[r²SCAN+rVV10] cesium rubidium nickel oxide CsRb3Ni2O4 in Amm2 (remark: another spin order may be lower): total spin moment = 4.0 μB per formula unit
[DFT (r2SCAN)] CoAl2 in P-3m1 (remark: other calculations of this phase find no net moment): total spin moment = 0.86 μB per formula unit
[DFT (r2SCAN)] intermetallic LiCeSn in P63mc: magnetic moment per formula unit = 0.00 μB
[r²SCAN+U] Cs3MoF6 in Fm-3m (remark: the magnetic order is undecided): total magnetic moment per formula unit = 3.0 μB
[hybrid DFT (HSE06)] magnesium lanthanum iron oxide MgLa2FeO6 in R-3 (remark: another spin order may be lower): net moment per formula unit = 2.0 μB
[DFT-PBEsol] intermetallic Ti2MnZnGa4 in P4/mmm: net magnetic moment = 0.00 μB per formula unit
[r²SCAN+rVV10] copper indium fluoride CuInF4 in R-3m: total spin moment = 0.12 μB per formula unit
[DFT (r2SCAN)] barium niobium sulfide BaNbS3 in P63/mmc: magnetic moment = 0.00 μB/formula unit
[BLYP] Li3CrS4 in P-43m (remark: another spin order may be lower): magnetic moment = 1.00 μB/formula unit
[DFT (r2SCAN)] uranium palladium antimonide UPdSb in P63/mmc: net magnetic moment = 2.97 μB per formula unit
[DFT-PBEsol] lead iron tantalate (Pb2FeTaO6) in P4/mmm (remark: not the ground state): total spin moment per formula unit = 3.79 μB
[HSE06+D3] potassium ruthenium oxide K2RuO2 in I4/mmm: magnetic moment = 0.00 μB/formula unit
[DFT (r2SCAN)] Ag31Cu15Hg2(PO4)16 in P1 (remark: the magnetic order is undecided): magnetic moment = 0.00 μB/formula unit
[DFT (r2SCAN)] intermetallic BaSr2Al5 in P63/mmc: total magnetic moment = 0.00 μB/formula unit
[r²SCAN+D4] chlorine azide (N3Cl) in Cmc21: magnetic moment = 0.00 μB per formula unit
[DFT (r2SCAN)] intermetallic Ni13Zn3 in I4/mmm: total spin moment = 7.09 μB per formula unit
[DFT-PBE] intermetallic TiFe3Co2 in Cmmm (remark: doubtful; another spin order may be lower): net moment = 9.29 μB/formula unit
[DFT (r2SCAN)] Hg2CuTi-type Mn2NiAl: magnetic moment = 0.61 μB per formula unit
[hybrid DFT (HSE06)] BaAgSeF in Cmme: magnetic moment = 0.00 μB per formula unit
[r²SCAN+rVV10] SrZrO3 in Pnma: total spin moment per formula unit = 0.00 μB
[DFT (r2SCAN)] intermetallic Th3Ga2 in P4/mbm: net magnetic moment = 1.2 μB/formula unit
[DFT (LDA)] intermetallic CoAu4Mg3 in I4/mmm (remark: another spin order may be lower): net moment = 1.58 μB/formula unit
[DFT-PBEsol] Sc5Hf3Ni8 in Pm-3m: magnetic moment per formula unit = 0.00 μB
[DFT (r2SCAN)] magnesium nickel rhodium arsenide Mg4NiRh6As6 in Im-3m: net magnetic moment = 0.00 μB per formula unit